First-principles data

Ca2Au6Sn3 (P-62m)
functional: r²SCAN
ħω_p: 3.72 eV
vF,rms: 5.75 ×10⁵ m/s
resistivity–mean free path product (ρλ): 23.5 ×10⁻¹⁶ Ω m²
plasma frequency along the direction where it is lowest: 2.94 eV
maximum Drude plasma frequency: 4.93 eV
ρλ along the most favorable axis: 14.0 ×10⁻¹⁶ Ω m²

La4Rh3Cu (Pmm2)
functional: r²SCAN
ħω_p: 3.84 eV
vF,rms: 4.73 ×10⁵ m/s
resistivity–mean free path product (ρλ): 16.5 ×10⁻¹⁶ Ω m²
plasma frequency along the direction where it is lowest: 3.49 eV
maximum Drude plasma frequency: 4.01 eV
ρλ along the most favorable axis: 15.0 ×10⁻¹⁶ Ω m²

LaSn2Sb (P4/mmm)
functional: r2SCAN+rVV10
ħω_p: 6.88 eV
vF,rms: 9.22 ×10⁵ m/s
resistivity–mean free path product (ρλ): 10.3 ×10⁻¹⁶ Ω m²
plasma frequency along the direction where it is lowest: 6.08 eV
maximum Drude plasma frequency: 8.26 eV
ρλ along the most favorable axis: 7.55 ×10⁻¹⁶ Ω m²

La3Sn5 (Cmcm)
functional: r²SCAN
ħω_p: 2.45 eV
vF,rms: 3.09 ×10⁵ m/s
resistivity–mean free path product (ρλ): 27.6 ×10⁻¹⁶ Ω m²
plasma frequency along the direction where it is lowest: 2.16 eV
maximum Drude plasma frequency: 2.85 eV
ρλ along the most favorable axis: 21.3 ×10⁻¹⁶ Ω m²

Zr2RhSi (Amm2)
functional: r²SCAN
ħω_p: 3.78 eV
vF,rms: 3.45 ×10⁵ m/s
resistivity–mean free path product (ρλ): 12.8 ×10⁻¹⁶ Ω m²
plasma frequency along the direction where it is lowest: 3.08 eV
maximum Drude plasma frequency: 4.23 eV
ρλ along the most favorable axis: 10.4 ×10⁻¹⁶ Ω m²

La2PdPt (R-3m)
functional: r²SCAN
ħω_p: 4.61 eV
vF,rms: 6.32 ×10⁵ m/s
resistivity–mean free path product (ρλ): 15.5 ×10⁻¹⁶ Ω m²
plasma frequency along the direction where it is lowest: 4.59 eV
maximum Drude plasma frequency: 4.62 eV
ρλ along the most favorable axis: 15.3 ×10⁻¹⁶ Ω m²

Ni2PdPt (Pmmm)
functional: r²SCAN
ħω_p: 6.35 eV
vF,rms: 4.01 ×10⁵ m/s
resistivity–mean free path product (ρλ): 6.30 ×10⁻¹⁶ Ω m²
plasma frequency along the direction where it is lowest: 5.95 eV
maximum Drude plasma frequency: 6.75 eV
ρλ along the most favorable axis: 5.53 ×10⁻¹⁶ Ω m²

BaAu2Sn2 (I4/mmm)
functional: r²SCAN
ħω_p: 5.77 eV
vF,rms: 8.96 ×10⁵ m/s
resistivity–mean free path product (ρλ): 13.6 ×10⁻¹⁶ Ω m²
plasma frequency along the direction where it is lowest: 4.02 eV
maximum Drude plasma frequency: 6.47 eV
ρλ along the most favorable axis: 11.0 ×10⁻¹⁶ Ω m²

ScGa7 (Fm-3m)
functional: r²SCAN
ħω_p: 7.91 eV
vF,rms: 9.59 ×10⁵ m/s
resistivity–mean free path product (ρλ): 8.25 ×10⁻¹⁶ Ω m²

Y2PdGe3 (Pmm2)
functional: r²SCAN
ħω_p: 3.81 eV
vF,rms: 5.77 ×10⁵ m/s
resistivity–mean free path product (ρλ): 21.5 ×10⁻¹⁶ Ω m²
plasma frequency along the direction where it is lowest: 3.14 eV
maximum Drude plasma frequency: 4.32 eV
ρλ along the most favorable axis: 17.8 ×10⁻¹⁶ Ω m²

Pa2FePt3Si4 (P-4m2)
functional: r²SCAN
ħω_p: 2.25 eV
vF,rms: 3.09 ×10⁵ m/s
resistivity–mean free path product (ρλ): 32.4 ×10⁻¹⁶ Ω m²
plasma frequency along the direction where it is lowest: 1.79 eV
maximum Drude plasma frequency: 2.46 eV
ρλ along the most favorable axis: 27.4 ×10⁻¹⁶ Ω m²

Y2InGa3 (Fmmm)
functional: r²SCAN
ħω_p: 4.38 eV
vF,rms: 6.56 ×10⁵ m/s
resistivity–mean free path product (ρλ): 17.7 ×10⁻¹⁶ Ω m²
plasma frequency along the direction where it is lowest: 3.75 eV
maximum Drude plasma frequency: 4.80 eV
ρλ along the most favorable axis: 15.2 ×10⁻¹⁶ Ω m²

Y5Zn2Sn (I4/mcm)
functional: r²SCAN
ħω_p: 1.69 eV
vF,rms: 2.34 ×10⁵ m/s
resistivity–mean free path product (ρλ): 44.3 ×10⁻¹⁶ Ω m²
plasma frequency along the direction where it is lowest: 1.35 eV
maximum Drude plasma frequency: 2.21 eV
ρλ along the most favorable axis: 27.4 ×10⁻¹⁶ Ω m²

PtZn2Al6 (Immm)
functional: r²SCAN
ħω_p: 5.98 eV
vF,rms: 9.76 ×10⁵ m/s
resistivity–mean free path product (ρλ): 14.6 ×10⁻¹⁶ Ω m²
plasma frequency along the direction where it is lowest: 5.27 eV
maximum Drude plasma frequency: 6.38 eV
ρλ along the most favorable axis: 12.7 ×10⁻¹⁶ Ω m²

Y4RuCd (F-43m)
functional: r²SCAN
ħω_p: 0.98 eV
vF,rms: 1.12 ×10⁵ m/s
resistivity–mean free path product (ρλ): 63.3 ×10⁻¹⁶ Ω m²

Ni5GeSe2 (I4/mmm)
functional: r2SCAN+rVV10
ħω_p: 2.97 eV
vF,rms: 3.44 ×10⁵ m/s
resistivity–mean free path product (ρλ): 20.7 ×10⁻¹⁶ Ω m²
plasma frequency along the direction where it is lowest: 0.75 eV
maximum Drude plasma frequency: 3.60 eV
ρλ along the most favorable axis: 14.2 ×10⁻¹⁶ Ω m²

La4AgSn8 (Pmm2)
functional: r²SCAN
ħω_p: 3.35 eV
vF,rms: 5.27 ×10⁵ m/s
resistivity–mean free path product (ρλ): 27.4 ×10⁻¹⁶ Ω m²
plasma frequency along the direction where it is lowest: 1.25 eV
maximum Drude plasma frequency: 4.32 eV
ρλ along the most favorable axis: 16.8 ×10⁻¹⁶ Ω m²

CaMgPd2Al2 (P-3m1)
functional: r²SCAN
ħω_p: 6.04 eV
vF,rms: 8.11 ×10⁵ m/s
resistivity–mean free path product (ρλ): 11.6 ×10⁻¹⁶ Ω m²
plasma frequency along the direction where it is lowest: 4.28 eV
maximum Drude plasma frequency: 6.75 eV
ρλ along the most favorable axis: 9.68 ×10⁻¹⁶ Ω m²

Rb2LaPaTe4 (P2/m)
functional: r2SCAN+rVV10
ħω_p: 0.64 eV
vF,rms: 1.50 ×10⁵ m/s
resistivity–mean free path product (ρλ): 197 ×10⁻¹⁶ Ω m²
plasma frequency along the direction where it is lowest: 0.31 eV
maximum Drude plasma frequency: 0.83 eV
ρλ along the most favorable axis: 119 ×10⁻¹⁶ Ω m²

Ni3Sn2 (Pnma)
functional: r²SCAN
ħω_p: 3.55 eV
vF,rms: 3.49 ×10⁵ m/s
resistivity–mean free path product (ρλ): 15.0 ×10⁻¹⁶ Ω m²
plasma frequency along the direction where it is lowest: 2.95 eV
maximum Drude plasma frequency: 4.31 eV
ρλ along the most favorable axis: 11.2 ×10⁻¹⁶ Ω m²

FePt6Ag (P4/mmm)
functional: r²SCAN
ħω_p: 5.69 eV
vF,rms: 4.88 ×10⁵ m/s
resistivity–mean free path product (ρλ): 8.50 ×10⁻¹⁶ Ω m²
plasma frequency along the direction where it is lowest: 5.29 eV
maximum Drude plasma frequency: 5.88 eV
ρλ along the most favorable axis: 7.95 ×10⁻¹⁶ Ω m²

Ba8Al (I4/mmm)
functional: r²SCAN
ħω_p: 1.48 eV
vF,rms: 2.27 ×10⁵ m/s
plasma frequency along the direction where it is lowest: 1.41 eV
maximum Drude plasma frequency: 1.62 eV

In3SnBi (C2/m)
functional: r2SCAN+rVV10
ħω_p: 6.05 eV
vF,rms: 9.33 ×10⁵ m/s
resistivity–mean free path product (ρλ): 13.6 ×10⁻¹⁶ Ω m²
plasma frequency along the direction where it is lowest: 5.47 eV
maximum Drude plasma frequency: 6.51 eV
ρλ along the most favorable axis: 12.2 ×10⁻¹⁶ Ω m²

Zr5Si3 (I4/mcm)
functional: r²SCAN
ħω_p: 2.30 eV
vF,rms: 2.23 ×10⁵ m/s
resistivity–mean free path product (ρλ): 22.5 ×10⁻¹⁶ Ω m²
plasma frequency along the direction where it is lowest: 2.06 eV
maximum Drude plasma frequency: 2.40 eV
ρλ along the most favorable axis: 21.4 ×10⁻¹⁶ Ω m²

Ca2PuTiN4 (P2/m)
functional: r²SCAN
ħω_p: 0.69 eV
vF,rms: 2.21 ×10⁵ m/s
resistivity–mean free path product (ρλ): 258 ×10⁻¹⁶ Ω m²
plasma frequency along the direction where it is lowest: 0.46 eV
maximum Drude plasma frequency: 0.94 eV
ρλ along the most favorable axis: 144 ×10⁻¹⁶ Ω m²

Zr5Ge2Te (I4/mcm)
functional: r²SCAN
ħω_p: 2.48 eV
vF,rms: 2.87 ×10⁵ m/s
resistivity–mean free path product (ρλ): 25.0 ×10⁻¹⁶ Ω m²
plasma frequency along the direction where it is lowest: 2.20 eV
maximum Drude plasma frequency: 2.60 eV
ρλ along the most favorable axis: 23.2 ×10⁻¹⁶ Ω m²

CaPt4Bi (F-43m)
functional: r²SCAN
ħω_p: 3.10 eV
vF,rms: 2.80 ×10⁵ m/s
resistivity–mean free path product (ρλ): 16.9 ×10⁻¹⁶ Ω m²

Ba3Al2Si3 (Cmcm)
functional: r²SCAN
ħω_p: 1.41 eV
vF,rms: 3.30 ×10⁵ m/s
resistivity–mean free path product (ρλ): 85.7 ×10⁻¹⁶ Ω m²
plasma frequency along the direction where it is lowest: 0.92 eV
maximum Drude plasma frequency: 2.00 eV
ρλ along the most favorable axis: 44.6 ×10⁻¹⁶ Ω m²

Ca2Rh3Ir3B4 (P2/m)
functional: r²SCAN
ħω_p: 3.89 eV
vF,rms: 6.67 ×10⁵ m/s
resistivity–mean free path product (ρλ): 22.5 ×10⁻¹⁶ Ω m²
plasma frequency along the direction where it is lowest: 3.72 eV
maximum Drude plasma frequency: 4.16 eV
ρλ along the most favorable axis: 19.3 ×10⁻¹⁶ Ω m²

TiAu9 (C2/m)
functional: r²SCAN
ħω_p: 3.79 eV
vF,rms: 4.81 ×10⁵ m/s
resistivity–mean free path product (ρλ): 17.9 ×10⁻¹⁶ Ω m²
plasma frequency along the direction where it is lowest: 3.33 eV
maximum Drude plasma frequency: 4.14 eV
ρλ along the most favorable axis: 16.3 ×10⁻¹⁶ Ω m²

TaRu2Rh (P4/mmm)
functional: r²SCAN
ħω_p: 6.91 eV
vF,rms: 5.34 ×10⁵ m/s
resistivity–mean free path product (ρλ): 5.97 ×10⁻¹⁶ Ω m²
plasma frequency along the direction where it is lowest: 6.82 eV
maximum Drude plasma frequency: 6.96 eV
ρλ along the most favorable axis: 5.85 ×10⁻¹⁶ Ω m²

Ca2Pd5Au5 (Pmmm)
functional: r²SCAN
ħω_p: 4.23 eV
vF,rms: 6.13 ×10⁵ m/s
resistivity–mean free path product (ρλ): 18.4 ×10⁻¹⁶ Ω m²
plasma frequency along the direction where it is lowest: 3.54 eV
maximum Drude plasma frequency: 5.28 eV
ρλ along the most favorable axis: 14.1 ×10⁻¹⁶ Ω m²